Simulation summary

1. Al$_4$CuNi$_5$ in P4/mmm: r2SCAN meta-GGA formation energy per atom -0.54 eV per atom
2. AuCuAgS2 in Pmmn, 2 + 2 superlattice: PET-OMat-S (machine-learned potential) formation energy per atom -0.06 eV per atom
3. In$_4$Cu$_2$Sc$_3$ in C2/m: r2SCAN meta-GGA formation energy per atom -0.39 eV per atom
4. AuLa$_2$LiO$_2$Se$_2$ in P-4m2: DFT (PBEsol) formation energy per atom -2.24 eV per atom
5. IrRb$_3$Cs$_2$O$_6$ in C2/m: r2SCAN meta-GGA formation energy per atom -1.27 eV per atom
6. Li5InBr8 in F-43m: r2SCAN+rVV10 formation energy per atom -1.48 eV per atom
7. In$_3$AuZr$_2$ in R-3m: r2SCAN meta-GGA formation energy per atom -0.32 eV per atom
8. Zn$_2$MgSe$_3$ in P6$_3$mc: r2SCAN meta-GGA formation energy per atom -1.04 eV per atom
9. Sr2NiZrO6 in Fm-3m: r2SCAN+U formation energy per atom -2.72 eV per atom
10. SnCr$_4$S$_8$ in F-43m: r2SCAN meta-GGA formation energy per atom -0.90 eV per atom
11. Nb$_3$N$_4$ in C2/m, spin-restricted: r2SCAN meta-GGA formation energy per atom -1.16 eV per atom
12. ZrCrGaC in P3m1: MACE-MPA-0 (machine-learned potential) formation energy per atom -0.35 eV per atom
13. MnCu$_2$Na$_2$Se$_4$ in C2/m: r2SCAN meta-GGA formation energy per atom -0.74 eV per atom
14. Mg7Si4O14(OH)2 in C2: revPBE formation energy per atom -2.42 eV per atom
15. Pt$_2$Mo in Fd-3m: DFT-LDA formation energy per atom 0.19 eV per atom
16. Cd2Si2P3Sb in C2: r2SCAN meta-GGA formation energy per atom -0.18 eV per atom